{"formula": "B2 RuAl", "sg": "Pm-3m", "case": "Al 2p photoelectron line, reference: aluminium, in space group 225", "xc": "r2SCAN", "binding energy E_B (E_F = 0) [eV]": 71.60, "core-level shift (CLS) [eV]": -1.10, "initial-state contribution to the binding energy shift [eV]": -1.59, "BE shift due to core-hole screening [eV]": 0.49}
{"formula": "Cu6Sn5", "sg": "C2/c", "case": "Cu 2p photoelectron line, reference: copper, in space group 225", "xc": "r2SCAN", "binding energy E_B (E_F = 0) [eV]": 933.45, "core-level shift (CLS) [eV]": 0.75, "initial-state contribution to the binding energy shift [eV]": 0.66, "BE shift due to core-hole screening [eV]": 0.09}
{"formula": "Ta2Co", "sg": "I4/mcm", "case": "Co 2p photoelectron line, reference: CoTe2, in space group 164", "xc": "r2SCAN", "binding energy E_B (E_F = 0) [eV]": 778.48, "core-level shift (CLS) [eV]": 0.42, "initial-state contribution to the binding energy shift [eV]": 0.54, "BE shift due to core-hole screening [eV]": -0.12}
{"formula": "Y3ScO", "sg": "Pm-3m", "case": "Y 3d photoelectron line, reference: yttrium, in space group 194", "xc": "r2SCAN", "binding energy E_B (E_F = 0) [eV]": 155.71, "core-level shift (CLS) [eV]": -0.09, "initial-state contribution to the binding energy shift [eV]": -0.09, "BE shift due to core-hole screening [eV]": 0.00}
{"formula": "tetragonal BaNi2P4", "case": "Ba 3d5/2 photoelectron line", "xc": "HSE06", "binding energy E_B (E_F = 0) [eV]": 775.43}
{"formula": "Pd3S", "sg": "Cmcm", "case": "S 2p photoelectron line, reference: 2H-TaS2, in space group 194", "xc": "r2SCAN", "binding energy E_B (E_F = 0) [eV]": 162.84, "core-level shift (CLS) [eV]": 2.03, "initial-state contribution to the binding energy shift [eV]": 2.32, "BE shift due to core-hole screening [eV]": -0.29}
{"formula": "Ca2PtGe3", "sg": "P6/mmm", "case": "Pt 4f7/2 photoelectron line", "xc": "HSE06", "binding energy E_B (E_F = 0) [eV]": 70.49}
{"formula": "τ-MnAl", "sg": "P4/mmm", "case": "Al 2p3/2 core level", "xc": "HSE06", "binding energy E_B (E_F = 0) [eV]": 72.26}
{"formula": "VRh3", "sg": "Pm-3m", "case": "Rh 3d core level, reference: rhodium, in space group 225", "xc": "r2SCAN", "binding energy E_B (E_F = 0) [eV]": 307.26, "core-level shift (CLS) [eV]": 0.06, "initial-state contribution to the binding energy shift [eV]": -0.06, "BE shift due to core-hole screening [eV]": 0.12}
{"formula": "WP2", "sg": "Cmc21", "case": "W 4f7/2 photoelectron line", "xc": "HSE06", "binding energy E_B (E_F = 0) [eV]": 31.22}
{"formula": "Fe5SiB2", "sg": "I4/mcm", "case": "B 1s photoelectron line, reference: ZrB2, in space group 191", "xc": "r2SCAN", "binding energy E_B (E_F = 0) [eV]": 187.83, "core-level shift (CLS) [eV]": -0.07, "initial-state contribution to the binding energy shift [eV]": 0.35, "BE shift due to core-hole screening [eV]": -0.42}
{"formula": "MnRuAs", "sg": "P-62m", "case": "As 3d core level, reference: arsenic, in space group 166", "xc": "r2SCAN", "binding energy E_B (E_F = 0) [eV]": 41.40, "core-level shift (CLS) [eV]": -0.30, "initial-state contribution to the binding energy shift [eV]": -0.27, "BE shift due to core-hole screening [eV]": -0.03}
{"formula": "RhSn2", "sg": "Cmce", "case": "Rh 3d photoelectron line, reference: rhodium, in space group 225", "xc": "r2SCAN", "binding energy E_B (E_F = 0) [eV]": 306.85, "core-level shift (CLS) [eV]": -0.35, "initial-state contribution to the binding energy shift [eV]": -0.73, "BE shift due to core-hole screening [eV]": 0.37}